r²SCAN+U run on Ba3MoO6 (P21/c) finished: calculated band gap = 2.62 eV
r²SCAN+rVV10 run on TlSe-type TlInSe2 finished: shear modulus = 16.4 GPa, Young's modulus = 42.0 GPa, Poisson ratio = 0.28, density = 7.11 g/cm³, hydrostatic bulk modulus = 31.3 GPa, universal anisotropy index = 0.46; vs measured: density = 7.18 g/cm³ (tetragonal, single crystal, 293 K)
r²SCAN+rVV10 shifted to the HSE06 gap run on NaYZnCl6 (P-31c) finished: refractive index at long wavelengths = 1.75, electronic permittivity = 3.07, refractive index at 589 nm = 1.78, birefringence at long wavelengths = 0.028, birefringence at 589 nm = 0.031, Abbe number = 41
r2SCAN run on MnCo5Ga2 (I4/mmm) finished: unscreened plasma energy of free electrons = 5.13 eV, least unscreened plasma energy over polarisations = 5.06 eV, lowest plasmon = 16.46 eV, plasmonic quality −ε1/ε2 at 633 nm = 0.14, sunlight absorbed by an opaque piece = 40 %, daylight through a 10 nm film = 26 %